Simulation summary

[r2SCAN, for the best-conducting or the mean polarisation] PtGe4 (Ccce) (remark: above a zero of ε1 at 0.33 eV that is too damped to count): lowest plasmon energy for the electric field along the most conductive direction or averaged over directions = 18.07 eV
[r2SCAN, for the best-conducting or the mean polarisation] SrPtBi (F-43m): lowest plasmon energy for the electric field along the most conductive direction or averaged over directions = 1.08 eV
[r2SCAN+rVV10, for the best-conducting or the mean polarisation] Ti3Mo2 (I4/mmm) (remark: above a zero of ε1 at 1.60 eV that is too damped to count): lowest plasmon energy for the electric field along the most conductive direction or averaged over directions = 10.85 eV
[r2SCAN, for the best-conducting or the mean polarisation] Ti₂Ba₂O₅ (P4/mmm) (remark: above a zero of ε1 at 0.52 eV that is too damped to count): lowest plasmon energy for the electric field along the most conductive direction or averaged over directions = 12.38 eV
[r2SCAN+rVV10, for the best-conducting or the mean polarisation] Pd3Se2 (R32) (remark: above a zero of ε1 at 0.48 eV that is too damped to count): lowest plasmon energy for the electric field along the most conductive direction or averaged over directions = 17.05 eV
[r2SCAN, for the best-conducting or the mean polarisation] Zn₁₅Mg₂Na₂ (R3̄m): lowest plasmon energy for the electric field along the most conductive direction or averaged over directions = 11.64 eV